{"formula": "Li2S", "sg": "Pnma", "xc": "r2SCANh", "E_form [eV atom⁻¹]": -1.5, "observed": "Li2S (Fm-3m): formation enthalpy -441.4 kJ/mol (298.15 K)"}
{"formula": "Li4AgCl5", "sg": "R-3m", "case": "+2% uniaxial strain along [11-20], other dimensions held", "xc": "LDA", "elastic strain energy [meV/atom]": 1.321, "uniaxial tensile stress (negative in compression) [GPa]": 1.242}
{"formula": "cubic perovskite SrLiF₃", "xc": "r2SCAN+rVV10", "ρ_calc [g/cm³]": 4.60, "energy relative to competing phases [meV/atom]": 28, "atomization energy per atom [eV atom⁻¹]": 5.07}
{"formula": "hexagonal RuMnAs", "sg": "#189", "xc": "r2SCAN, from the Fermi surface", "⟨ωp⟩ [eV]": 2.89}
{"formula": "trigonal ordered Ga₀.₅Al₀.₅P", "sg": "#156", "case": "ε_biax = +1% in the (0001) plane", "xc": "GGA-PBEsol", "transverse sound velocity vt of the polycrystalline aggregate [km/s]": 3.849, "θD^el [K]": 464.2}
{"formula": "Tl2HgSnSe4", "sg": "I-42m", "xc": "GGA-PBE", "net magnetization [Bohr magnetons per atom]": 0.0}
{"formula": "cubic BAs", "sg": "F-43m", "case": "-2.4% biaxial strain in the (111) plane", "xc": "GGA-PBEsol", "lattice parameter a [Å]": 4.708, "ρ_calc [g/cm³]": 5.458, "⟨dNN⟩ [Å]": 2.031, "shortest bond length from B to its first coordination sphere [Å]": 2.031, "distance from boron to the furthest atom in its first coordination sphere [Å]": 2.063, "out-of-plane strain normal to (111) [%]": 0.624, "observed": "unstrained BAs (F-43m): a = 4.777 Å; unstrained BAs (zincblende, F-43m): density 5.22 g/cm³ (300 K)"}
{"formula": "trigonal Ga₃Ni₂", "sg": "#164", "case": "ε_biax = +1% in the (0001) plane", "xc": "GGA-PBEsol", "phonon-limited basal-plane resistivity at 300 K [micro-ohm cm]": 6.886, "ρph(300 K) along c [micro-ohm cm]": 9.932, "electron-phonon coupling parameter": 0.185, "electron mean free path at 300 K [nm]": 18.31}